- In2Mg3Ge3 (Immm): DFT-r2SCAN conventional cell volume 338.2 Å³, number of atoms in the cell 16
- Mg2HgZnS4 (R3m): r2SCAN+D3(BJ) conventional cell volume (hexagonal axes) 535.8 Å³, number of atoms in the cell 24
- garnet-type Al2Co3Si3O12: LAK conventional cell volume (Z = 8) 1523 Å³
- V2CuAuS4 (P-6m2): DFT-PBE conventional cell volume 133.4 Å³, number of formula units Z 1
- Ge3As4 (P-43m): PBEsol+D3(BJ) conventional cell volume 153.1 Å³, number of formula units Z 1
- BaTlSe6I (P-6m2): DFT-HSE06 conventional cell volume (9 atoms) 331.2 Å³
- Sn12CaCs10 (I-43m): DFT-r2SCAN conventional cell volume (Z = 2) 2089 Å³
- HgCs2S2 (C2/m): r2SCAN+rVV10 conventional cell volume 416.4 Å³, number of formula units Z 2
- Pt2Mo5Ta (P-4m2): DFT-r2SCAN conventional cell volume 126.4 Å³, number of atoms in the cell 8
- CdBeSSe (P3m1): WC conventional cell volume 82.19 Å³, number of formula units Z 1, volume per atom 20.55 Å³
- Rb5NaAl3O12B3 (P-6): DFT-r2SCAN conventional cell volume (Z = 1) 416.4 Å³, volume per atom 17.35 Å³
- RbO4Cl (F-43m): PBEsol+D3(BJ) conventional cell volume (24 atoms) 410.9 Å³, volume per atom 17.12 Å³
- Ca3Co2O5 (P-3m1): r2SCAN+U conventional cell volume 359.4 Å³, number of atoms in the cell 30
- AgCa2Ba (Immm): DFT-r2SCAN conventional cell volume 308.7 Å³, number of atoms in the cell 8
- Ba2Pd3AgIn4 (P-4m2): DFT-r2SCAN conventional cell volume 252.3 Å³, number of formula units Z 1
- Ag2PdNiO4 (P2/m): vdW-DF-cx conventional cell volume (Z = 1) 100.1 Å³, volume per atom 12.51 Å³
- AuNaS4O14 (P21/c): DFT-r2SCAN conventional cell volume (Z = 2) 590.0 Å³
- Cd2SeSO8 (Amm2): MACE-MPA-0 (machine-learned potential) conventional cell volume (24 atoms) 350.5 Å³
- RuCrO4 (P21/c): DFT-r2SCAN conventional cell volume (12 atoms) 121.8 Å³, volume per atom 10.15 Å³
- Cs3Bi3SeS5 (Cm): DFT-PBEsol conventional cell volume (24 atoms) 724.9 Å³
- NaLiCrO4 (I-4): DFT-r2SCAN conventional cell volume 207.0 Å³, number of formula units Z 2
- GaHf8N4 (I4/m): DFT-PBEsol conventional cell volume 392.2 Å³, number of atoms in the cell 26, volume per atom 15.08 Å³
- HfSiGe2 (R3m): PET-MAD-S 1.6 (machine-learned potential) conventional cell volume (hexagonal axes) 297.2 Å³, number of formula units Z 3, volume per atom 24.76 Å³
- Ta3Te (P4/nmm): rev-vdW-DF2 conventional cell volume (Z = 2) 165.0 Å³
- Cs2SeTeS (Cc): DFT-PBEsol conventional cell volume 763.1 Å³, number of atoms in the cell 20
- BeMg3S2Te2 (R3m): DFT-r2SCAN conventional cell volume (hexagonal axes) 607.1 Å³, number of formula units Z 3
- CdZn2Al3La6 (Cmmm): PET-MAD-S 1.6 (machine-learned potential) conventional cell volume (Z = 2) 663.4 Å³
- Sc4Zr3TiIn4 (C2/m): PET-OMat-S (machine-learned potential) conventional cell volume 534.7 Å³, number of formula units Z 2
- BaBiO3 (barium bismuth oxide) (Pm-3m): DFT-PBEsol conventional cell volume (Z = 1) 82.70 Å³
- GaInS2 (R3m): PBEsol+D3(BJ) conventional cell volume (hexagonal axes) 270.0 Å³, number of formula units Z 3
- Sn5Ge4C3 (P3m1): DFT-r2SCAN conventional cell volume 241.4 Å³, number of formula units Z 1
- AuFe4Nb (F-43m): DFT-r2SCAN conventional cell volume 324.5 Å³, number of atoms in the cell 24